[Boltzmann equation in r2SCAN+rVV10] Cd2Zn2Te3S (C2, #5): wave-like tunneling fraction of the lattice thermal conductivity at room temperature from the Boltzmann transport equation with r2SCAN = 1.41 %, κ_L,max/κ_L,min at room temperature (r2SCAN, BTE) = 1.09, minimum over directions of the lattice thermal conductivity κ_l at room temperature from r2SCAN Boltzmann transport = 4.48 W/(m K), r2SCAN BTE mode-averaged phonon linewidth normalized by frequency at room temperature = 1.38 %, direction-averaged lattice contribution to the thermal conductivity at room temperature from Boltzmann transport theory at the r2SCAN level = 4.69 W/(m K)
[Boltzmann equation in r2SCAN+rVV10] Sr2In2S5 (P-3m1): wave-like tunneling fraction of the lattice thermal conductivity at room temperature from the Boltzmann transport equation with r2SCAN = 2.10 %, κ_lat anisotropy (most conductive over least conductive direction) at room temperature in r2SCAN with a dispersion correction = 4.22, minimum over directions of the lattice thermal conductivity κ_l at room temperature from r2SCAN Boltzmann transport = 1.69 W/(m K), mean phonon Γ/ω (r2SCAN+vdW, 300 K) = 1.8 %, direction-averaged lattice contribution to the thermal conductivity at room temperature from Boltzmann transport theory at the r2SCAN level = 5.33 W/(m K)
[Boltzmann equation in r2SCAN] Zn3BeTe4 (P-43m): wave-like tunneling fraction of the lattice thermal conductivity at room temperature from the Boltzmann transport equation with r2SCAN = 0.87 %, κ_L,max/κ_L,min at room temperature (r2SCAN, BTE) = 1.00, minimum over directions of the lattice thermal conductivity κ_l at room temperature from r2SCAN Boltzmann transport = 15.35 W/(m K), r2SCAN BTE mode-averaged phonon linewidth normalized by frequency at room temperature = 0.65 %, direction-averaged lattice contribution to the thermal conductivity at room temperature from Boltzmann transport theory at the r2SCAN level = 15.35 W/(m K), mean phonon thermal conductivity κ_ph at room temperature and 50 nm grain size calculated with the r2SCAN functional = 4.5 W/(m K)
[Boltzmann equation in r2SCAN] ordered Sc0.25Al0.75N (Amm2, #38): wave-like tunneling fraction of the lattice thermal conductivity at room temperature from the Boltzmann transport equation with r2SCAN = 0.00 %, κ_L,max/κ_L,min at room temperature (r2SCAN, BTE) = 1.67, minimum over directions of the lattice thermal conductivity κ_l at room temperature from r2SCAN Boltzmann transport = 70.24 W/(m K), r2SCAN BTE mode-averaged phonon linewidth normalized by frequency at room temperature = 0.30 %, mean phonon thermal conductivity at room temperature calculated with the r2SCAN functional = 87.0 W/(m K)